According to GGA-PBEsol, Sr<sub>2</sub>Pd<sub>4</sub>As<sub>3</sub>Sb (P-4m2) has a volume of the unit cell of 202.7 Å³, a number of formula units Z of 1 and a volume per atom of 20.27 Å³.